compound; space group; case; theory; result
WCo2; No. 12; P = 12 GPa; r²SCAN+SOC; N(E) within ~0.2 eV of EF 0.968 states/eV per atom
NbMoSe3Te; No. 156; -; MS1; N(E) within ~0.2 eV of EF 0.503 states/eV per atom
Zr2TiRh; No. 123; -; hybrid DFT (HSE06); "N(E) within ~0.2 eV of EF 0.937 states/eV per atom; average Fermi velocity 3.073 10⁵ m/s; Voigt–Reuss–Hill shear modulus 51.20 GPa; Hill Young's modulus EH 136.4 GPa; C11 201.0 GPa; C12 114.2 GPa"
Ti5In2; No. 12; uniaxial [001] strain of -3%; DFT (PBEsol); "N(E) within ~0.2 eV of EF 1.064 states/eV per atom; elastic strain energy 5.705 meV per atom; uniaxial stress σ (positive in tension) -3.033 GPa"